{"compound": "K2TeO4", "space_group": "No. 14", "method": "G0W0@r2SCAN", "calculated E_g,dir − E_g (G0W0, no excitonic effects) [eV]": 0.01}